Computed values

We ran r²SCAN with HSE06 band edges on a N<sub>S</sub> center in CuBSeS [Cc] and found that its acceptor level (0/-1) above E<sub>v</sub> is 0.07 eV and its acceptor level (0/-1) below E<sub>c</sub> is 2.31 eV.